First-principles data

rhombohedral Y2Ba9Si6O24 in R-3, rhombohedral was studied in r2SCAN, where its compression modulus equals 80 GPa. Y3Ag4Si4 in Immm was studied in r2SCAN, where its compression modulus equals 102 GPa. Within r2SCAN+rVV10, monoclinic La6P3OS2 in C2/m, monoclinic is found to have a compression modulus of 85 GPa. Within PBEsol, trigonal Zn2BeCdS4 in P3m1, trigonal is found to have a compression modulus of 75 GPa.